hexagonal AlMn₆BSb (P6̄) / DFT (r2SCAN) (remark: another spin order may be lower) / total spin moment per formula unit: 18.03 μB
orthorhombic Ag₄NiRh (Pmmm) / N12 / total magnetic moment: 0.49 μB per formula unit